Calculated properties

compound  symmetry  functional  remark  result  lab value
Pt2 Th1  I4/mmm  r²SCAN  -  energy above the convex hull 0.0 meV/atom; cohesive energy of the solid 7.09 eV atom⁻¹; density of states at the Fermi level 0.29 per eV per atom; γ_band 2.07 mJ/(mol K²); density 16.35 g/cm³; E_form (SOC) -1.301 eV atom⁻¹  -
Mg3 Ni1 Pd2  P4/mmm  r²SCAN  -  energy above the convex hull 31 meV/atom; cohesive energy of the solid 3.50 eV atom⁻¹; density of states at the Fermi level 0.36 per eV per atom; γ_band 5.16 mJ/(mol K²); density 6.33 g/cm³  -
ScMgBi2  R3m  r2SCAN+rVV10  -  energy above the convex hull 118 meV/atom; cohesive energy of the solid 3.22 eV atom⁻¹; density of states at the Fermi level 0.49 per eV per atom; γ_band 4.56 mJ/(mol K²); density 7.27 g/cm³; E_form (SOC) -0.434 eV atom⁻¹  -
Ce1 Cu1 Ge2 Pd1  I-4m2  r²SCAN  -  energy above the convex hull 4 meV/atom; cohesive energy of the solid 4.65 eV atom⁻¹; density of states at the Fermi level 0.52 per eV per atom; γ_band 6.20 mJ/(mol K²); density 8.22 g/cm³  -
Ni1 Si3 Ti3  C2/m  r²SCAN  -  energy above the convex hull 28 meV/atom; cohesive energy of the solid 5.47 eV atom⁻¹; density of states at the Fermi level 0.58 per eV per atom; γ_band 9.52 mJ/(mol K²); density 4.81 g/cm³  -
Au1 N1 Zr3  Cmcm  r²SCAN  -  energy above the convex hull 0.0 meV/atom; cohesive energy of the solid 6.21 eV atom⁻¹; density of states at the Fermi level 0.63 per eV per atom; γ_band 7.40 mJ/(mol K²); density 9.17 g/cm³; E_form (SOC) -1.174 eV atom⁻¹  -
Ge3 Sc8 Se1 Te4  R-3m  r²SCAN  -  energy above the convex hull 0.0 meV/atom; cohesive energy of the solid 4.78 eV atom⁻¹; density of states at the Fermi level 0.32 per eV per atom; γ_band 12.2 mJ/(mol K²); density 5.21 g/cm³; E_form (SOC) -1.307 eV atom⁻¹  -
Mn1 Pt5  P4/mmm  r²SCAN  -  energy above the convex hull 89 meV/atom; cohesive energy of the solid 5.54 eV atom⁻¹; density of states at the Fermi level 1.13 per eV per atom; γ_band 15.96 mJ/(mol K²); density 18.94 g/cm³; E_form (SOC) -0.259 eV atom⁻¹  -
Hf1 Ru6 Ta5  Cmmm  r²SCAN  -  energy above the convex hull 75 meV/atom; cohesive energy of the solid 7.42 eV atom⁻¹; density of states at the Fermi level 0.94 per eV per atom; γ_band 26.4 mJ/(mol K²); density 14.65 g/cm³; E_form (SOC) -0.438 eV atom⁻¹  -
Ag6 Ba5 Sr1  Cmmm  r²SCAN  -  energy above the convex hull 43 meV/atom; cohesive energy of the solid 2.66 eV atom⁻¹; density of states at the Fermi level 0.90 per eV per atom; γ_band 25.4 mJ/(mol K²); density 5.92 g/cm³  -
Ba11 In6 O3  I4/mcm  r²SCAN  -  energy above the convex hull 0.0 meV/atom; cohesive energy of the solid 3.48 eV atom⁻¹; density of states at the Fermi level 0.66 per eV per atom; γ_band 31.0 mJ/(mol K²); density 5.56 g/cm³  -
In1 Te3 W3  P63/m  r2SCAN+rVV10  -  energy above the convex hull 106 meV/atom; cohesive energy of the solid 5.13 eV atom⁻¹; density of states at the Fermi level 0.06 per eV per atom; γ_band 1.05 mJ/(mol K²); density 9.70 g/cm³; E_form (SOC) -0.056 eV atom⁻¹  -
MoNi9Sn2  P4/mmm  r²SCAN  -  energy above the convex hull 34 meV/atom; cohesive energy of the solid 4.58 eV atom⁻¹; density of states at the Fermi level 0.79 per eV per atom; γ_band 22.4 mJ/(mol K²); density 9.74 g/cm³; E_form (SOC) -0.074 eV atom⁻¹  -
Nb2 Ru3 Zn2  C2/m  r²SCAN  -  energy above the convex hull 80 meV/atom; cohesive energy of the solid 5.20 eV atom⁻¹; density of states at the Fermi level 0.49 per eV per atom; γ_band 7.98 mJ/(mol K²); density 9.69 g/cm³  -
Ru1 Zr5  C2/m  r²SCAN  -  energy above the convex hull 46 meV/atom; cohesive energy of the solid 5.99 eV atom⁻¹; density of states at the Fermi level 1.16 per eV per atom; γ_band 16.38 mJ/(mol K²); density 7.27 g/cm³  -
Nb1 Pt3 Zn2  P4/mmm  r²SCAN  -  energy above the convex hull 11 meV/atom; cohesive energy of the solid 5.07 eV atom⁻¹; density of states at the Fermi level 0.35 per eV per atom; γ_band 4.92 mJ/(mol K²); density 15.1 g/cm³; E_form (SOC) -0.646 eV atom⁻¹  -
Cu4 Ge3 La2 Pd1  P-4m2  r²SCAN  -  energy above the convex hull 47 meV/atom; cohesive energy of the solid 4.48 eV atom⁻¹; density of states at the Fermi level 0.36 per eV per atom; γ_band 8.6 mJ/(mol K²); density 7.88 g/cm³  -
Ca1 Ge2 La1 Pd1  C2/m  r²SCAN  -  energy above the convex hull 63 meV/atom; cohesive energy of the solid 4.44 eV atom⁻¹; density of states at the Fermi level 0.41 per eV per atom; γ_band 4.80 mJ/(mol K²); density 6.21 g/cm³  -
In2 Ir1 Ni1  P4/mmm  r²SCAN  -  energy above the convex hull 97 meV/atom; cohesive energy of the solid 4.27 eV atom⁻¹; density of states at the Fermi level 0.31 per eV per atom; γ_band 2.92 mJ/(mol K²); density 12.5 g/cm³; E_form (SOC) -0.110 eV atom⁻¹  -
S6 Sn5  C2/m  r2SCAN+rVV10  -  energy above the convex hull 91 meV/atom; cohesive energy of the solid 3.68 eV atom⁻¹; density of states at the Fermi level 0.31 per eV per atom; γ_band 8.1 mJ/(mol K²); density 4.88 g/cm³; E_form (SOC) -0.421 eV atom⁻¹  -
Co3 S4  C2/m  r²SCAN  -  energy above the convex hull 67 meV/atom; cohesive energy of the solid 4.19 eV atom⁻¹; density of states at the Fermi level 0.21 per eV per atom; γ_band 3.43 mJ/(mol K²); density 5.32 g/cm³  Co3 S4 (linnaeite, spinel type, Fd-3m): density = 4.8772 g/cm³ (298 K, X-ray diffraction)
Pd3 Ru1 Sc4  P4/mmm  r²SCAN  -  energy above the convex hull 6 meV/atom; cohesive energy of the solid 5.21 eV atom⁻¹; density of states at the Fermi level 0.46 per eV per atom; γ_band 8.72 mJ/(mol K²); density 7.14 g/cm³  -
Cs2 Cu2 O6 Pu1  R-3m  r²SCAN  -  energy above the convex hull 117 meV/atom; cohesive energy of the solid 4.40 eV atom⁻¹; density of states at the Fermi level 0.28 per eV per atom; γ_band 7.3 mJ/(mol K²); density 6.20 g/cm³; E_form (SOC) -1.777 eV atom⁻¹  -
Cu1 Ge2 Sr2  C2/m  r²SCAN  -  energy above the convex hull 29 meV/atom; cohesive energy of the solid 3.60 eV atom⁻¹; density of states at the Fermi level 0.50 per eV per atom; γ_band 5.95 mJ/(mol K²); density 5.03 g/cm³  -
Mg1 Zr3  I4/mmm  r²SCAN  -  energy above the convex hull 51 meV/atom; cohesive energy of the solid 4.66 eV atom⁻¹; density of states at the Fermi level 0.79 per eV per atom; γ_band 7.48 mJ/(mol K²); density 5.51 g/cm³  -
Ag1 Mg2 Sn2  Cmmm  r²SCAN  -  energy above the convex hull 95 meV/atom; cohesive energy of the solid 2.64 eV atom⁻¹; density of states at the Fermi level 0.41 per eV per atom; γ_band 4.85 mJ/(mol K²); density 5.86 g/cm³; E_form (SOC) -0.074 eV atom⁻¹  -
Al7 Cu2 Eu1 Y2  R-3m  r²SCAN  -  energy above the convex hull 0.0 meV/atom; cohesive energy of the solid 4.12 eV atom⁻¹; density of states at the Fermi level 0.50 per eV per atom; γ_band 14.2 mJ/(mol K²); density 4.78 g/cm³  -
Ge2 La1 Mn1 Nb1  I-4m2  r²SCAN  -  energy above the convex hull 83 meV/atom; cohesive energy of the solid 4.87 eV atom⁻¹; density of states at the Fermi level 0.51 per eV per atom; γ_band 5.95 mJ/(mol K²); density 7.01 g/cm³  -
Mn1 N4 Sr1 Ta2  Cmcm  r²SCAN  -  energy above the convex hull 115 meV/atom; cohesive energy of the solid 6.08 eV atom⁻¹; density of states at the Fermi level 0.06 per eV per atom; γ_band 1.04 mJ/(mol K²); density 9.76 g/cm³; E_form (SOC) -1.062 eV atom⁻¹  -
Ca2 Fe1 O4  I4/mmm  r2SCAN+U  -  energy above the convex hull 6 meV/atom; density of states at the Fermi level 0.09 per eV per atom; γ_band 1.40 mJ/(mol K²); density 4.00 g/cm³  -
Ge2 Ir2 Tb1  P4/nmm  r²SCAN  4f levels left out  energy above the convex hull 3 meV/atom; density of states at the Fermi level 0.45 per eV per atom; γ_band 5.25 mJ/(mol K²); density 12.9 g/cm³; E_form (SOC) -0.845 eV atom⁻¹  -
Te4 Tl5 U1  C2/m  r2SCAN+rVV10  -  energy above the convex hull 32 meV/atom; cohesive energy of the solid 3.29 eV atom⁻¹; density of states at the Fermi level 0.18 per eV per atom; γ_band 4.3 mJ/(mol K²); density 8.55 g/cm³; E_form (SOC) -0.454 eV atom⁻¹  -